Computed values

| compound | symmetry | method | result |
|---|---|---|---|
| AuIrBa<sub>4</sub>Br<sub>2</sub> | P2/m | r2SCAN+rVV10 | N_5d(E<sub>F</sub>) of Ba in states/(eV·Ba atom) 0.87; N_5d(E<sub>F</sub>) of Ir in states/(eV·Ir atom) 0.11; N_5d(E<sub>F</sub>) of Au in states/(eV·Au atom) 0.013; N_4p(E<sub>F</sub>) of Br in states/(eV·Br atom) 0.090 |
| Sn<sub>2</sub>Sr<sub>6</sub>ON | Fm-3m | r2SCAN+rVV10 | N_4d(E<sub>F</sub>) of Sr in states/(eV·Sr atom) 0.33; N_5s(E<sub>F</sub>) of Sn in states/(eV·Sn atom) 0.005; N_5p(E<sub>F</sub>) of Sn in states/(eV·Sn atom) 1.39; N_2p(E<sub>F</sub>) of O in states/(eV·O atom) 0.024; N_2p(E<sub>F</sub>) of N in states/(eV·N atom) 0.077 |
| Ni<sub>2</sub>AgS<sub>3</sub> | P-3m1 | r2SCAN meta-GGA | N_4d(E<sub>F</sub>) of Ag in states/(eV·Ag atom) 0.020; N_3d(E<sub>F</sub>) of Ni in states/(eV·Ni atom) 0.055; N_3p(E<sub>F</sub>) of S in states/(eV·S atom) 0.043 |
| La<sub>4</sub>Sb<sub>2</sub>O | I4/mmm | r2SCAN+rVV10 | N_5d(E<sub>F</sub>) of La in states/(eV·La atom) 1.08; N_4f(E<sub>F</sub>) of La in states/(eV·La atom) 0.12; N_5s(E<sub>F</sub>) of Sb in states/(eV·Sb atom) 0.005; N_5p(E<sub>F</sub>) of Sb in states/(eV·Sb atom) 0.070; N_2p(E<sub>F</sub>) of O in states/(eV·O atom) 0.031 |
| Ga<sub>2</sub>CuZr<sub>2</sub> | C2/m | r2SCAN meta-GGA | N_4d(E<sub>F</sub>) of Zr in states/(eV·Zr atom) 0.72; N_3d(E<sub>F</sub>) of Cu in states/(eV·Cu atom) 0.11; N_4s(E<sub>F</sub>) of Ga in states/(eV·Ga atom) 0.011; N_4p(E<sub>F</sub>) of Ga in states/(eV·Ga atom) 0.18 |
| PdLa<sub>2</sub>Ge | Amm2 | r2SCAN meta-GGA | N_5d(E<sub>F</sub>) of La in states/(eV·La atom) 0.27; N_4f(E<sub>F</sub>) of La in states/(eV·La atom) 0.051; N_4d(E<sub>F</sub>) of Pd in states/(eV·Pd atom) 0.081; N_4s(E<sub>F</sub>) of Ge in states/(eV·Ge atom) 0.013; N_4p(E<sub>F</sub>) of Ge in states/(eV·Ge atom) 0.32 |
| CuHf<sub>2</sub>Sb<sub>3</sub> | P-4m2 | r2SCAN meta-GGA | N_5d(E<sub>F</sub>) of Hf in states/(eV·Hf atom) 0.84; N_3d(E<sub>F</sub>) of Cu in states/(eV·Cu atom) 0.13; N_5s(E<sub>F</sub>) of Sb in states/(eV·Sb atom) 0.009; N_5p(E<sub>F</sub>) of Sb in states/(eV·Sb atom) 0.24 |
| Pt<sub>8</sub>Pd<sub>2</sub>Ge | C2/m | r2SCAN meta-GGA | N_4d(E<sub>F</sub>) of Pd in states/(eV·Pd atom) 0.97; N_5d(E<sub>F</sub>) of Pt in states/(eV·Pt atom) 1.11; N_4s(E<sub>F</sub>) of Ge in states/(eV·Ge atom) 0.098; N_4p(E<sub>F</sub>) of Ge in states/(eV·Ge atom) 0.14 |
| ZnCuZr | P-6m2 | r2SCAN meta-GGA | N_4d(E<sub>F</sub>) of Zr in states/(eV·Zr atom) 1.10; N_3d(E<sub>F</sub>) of Cu in states/(eV·Cu atom) 0.13; N_3d(E<sub>F</sub>) of Zn in states/(eV·Zn atom) 0.018 |
| ZnAu<sub>2</sub>Ca | R-3m | r2SCAN meta-GGA | N_3d(E<sub>F</sub>) of Ca in states/(eV·Ca atom) 0.32; N_5d(E<sub>F</sub>) of Au in states/(eV·Au atom) 0.049; N_3d(E<sub>F</sub>) of Zn in states/(eV·Zn atom) 0.005 |
| In<sub>4</sub>Sc<sub>4</sub>La<sub>5</sub> | I4/m | r2SCAN meta-GGA | N_5d(E<sub>F</sub>) of La in states/(eV·La atom) 0.78; N_4f(E<sub>F</sub>) of La in states/(eV·La atom) 0.071; N_3d(E<sub>F</sub>) of Sc in states/(eV·Sc atom) 0.60; N_5s(E<sub>F</sub>) of In in states/(eV·In atom) 0.016; N_5p(E<sub>F</sub>) of In in states/(eV·In atom) 0.31 |
| Au<sub>2</sub>Sc<sub>2</sub>Y | P4/mbm | r2SCAN meta-GGA | N_4d(E<sub>F</sub>) of Y in states/(eV·Y atom) 1.75; N_3d(E<sub>F</sub>) of Sc in states/(eV·Sc atom) 1.51; N_5d(E<sub>F</sub>) of Au in states/(eV·Au atom) 0.090 |
| KLi4Pd3F12 | Im-3 | r2SCAN meta-GGA | N_4d(E<sub>F</sub>) of Pd in states/(eV·Pd atom) 2.96; N_2p(E<sub>F</sub>) of F in states/(eV·F atom) 0.19 |
| Au<sub>6</sub>ZrSc<sub>5</sub> | Immm | r2SCAN meta-GGA | N_3d(E<sub>F</sub>) of Sc in states/(eV·Sc atom) 0.79; N_4d(E<sub>F</sub>) of Zr in states/(eV·Zr atom) 1.44; N_5d(E<sub>F</sub>) of Au in states/(eV·Au atom) 0.085 |
| GeSe<sub>2</sub>F<sub>5</sub> | C2/m | r2SCAN+rVV10 | N_4s(E<sub>F</sub>) of Ge in states/(eV·Ge atom) 0.00; N_4p(E<sub>F</sub>) of Ge in states/(eV·Ge atom) 0.001; N_4p(E<sub>F</sub>) of Se in states/(eV·Se atom) 0.45; N_2p(E<sub>F</sub>) of F in states/(eV·F atom) 0.007 |
| CuY<sub>2</sub>B<sub>2</sub> | Cmmm | r2SCAN meta-GGA | N_4d(E<sub>F</sub>) of Y in states/(eV·Y atom) 0.87; N_3d(E<sub>F</sub>) of Cu in states/(eV·Cu atom) 0.11; N_2p(E<sub>F</sub>) of B in states/(eV·B atom) 0.37 |
| AlZn<sub>2</sub>Au<sub>7</sub> | C2/c | r2SCAN meta-GGA | N_5d(E<sub>F</sub>) of Au in states/(eV·Au atom) 0.076; N_3d(E<sub>F</sub>) of Zn in states/(eV·Zn atom) 0.006; N_3p(E<sub>F</sub>) of Al in states/(eV·Al atom) 0.42 |
| ScMg<sub>2</sub>S<sub>3</sub> | P-3m1 | r2SCAN meta-GGA | N_3d(E<sub>F</sub>) of Sc in states/(eV·Sc atom) 1.24; N_3p(E<sub>F</sub>) of S in states/(eV·S atom) 0.036 |
| Lu<sub>2</sub>EuTe<sub>4</sub> | P2/m | r2SCAN+rVV10 | N_5d(E<sub>F</sub>) of Eu in states/(eV·Eu atom) 0.007; N_4f(E<sub>F</sub>) of Eu in states/(eV·Eu atom) 0.81; N_5d(E<sub>F</sub>) of Lu in states/(eV·Lu atom) 0.007; N_4f(E<sub>F</sub>) of Lu in states/(eV·Lu atom) 0.00; N_5s(E<sub>F</sub>) of Te in states/(eV·Te atom) 0.00; N_5p(E<sub>F</sub>) of Te in states/(eV·Te atom) 0.006 |
| Ag<sub>3</sub>Pt<sub>2</sub>Mg<sub>4</sub> | C2/m | r2SCAN meta-GGA | N_5d(E<sub>F</sub>) of Pt in states/(eV·Pt atom) 0.20; N_4d(E<sub>F</sub>) of Ag in states/(eV·Ag atom) 0.037 |
| Sn<sub>2</sub>BiLiSe<sub>4</sub> | P2/m | r2SCAN+rVV10 | N_6s(E<sub>F</sub>) of Bi in states/(eV·Bi atom) 0.00; N_6p(E<sub>F</sub>) of Bi in states/(eV·Bi atom) 0.017; N_5s(E<sub>F</sub>) of Sn in states/(eV·Sn atom) 0.028; N_5p(E<sub>F</sub>) of Sn in states/(eV·Sn atom) 0.006; N_4p(E<sub>F</sub>) of Se in states/(eV·Se atom) 0.036 |
| Ca8In2Al | Immm | r2SCAN meta-GGA | N_3d(E<sub>F</sub>) of Ca in states/(eV·Ca atom) 0.32; N_5s(E<sub>F</sub>) of In in states/(eV·In atom) 0.004; N_5p(E<sub>F</sub>) of In in states/(eV·In atom) 0.17; N_3p(E<sub>F</sub>) of Al in states/(eV·Al atom) 0.17 |
| CuRu<sub>2</sub>Sc<sub>3</sub> | P4/mmm | r2SCAN meta-GGA | N_3d(E<sub>F</sub>) of Sc in states/(eV·Sc atom) 0.51; N_4d(E<sub>F</sub>) of Ru in states/(eV·Ru atom) 0.29; N_3d(E<sub>F</sub>) of Cu in states/(eV·Cu atom) 0.086 |
| ordered Cu<sub>7</sub>In<sub>0.5</sub>Ga<sub>0.5</sub> | P4/mmm | r2SCAN meta-GGA | N_3d(E<sub>F</sub>) of Cu in states/(eV·Cu atom) 0.10; N_5s(E<sub>F</sub>) of In in states/(eV·In atom) 0.11; N_5p(E<sub>F</sub>) of In in states/(eV·In atom) 0.45; N_4s(E<sub>F</sub>) of Ga in states/(eV·Ga atom) 0.11; N_4p(E<sub>F</sub>) of Ga in states/(eV·Ga atom) 0.46 |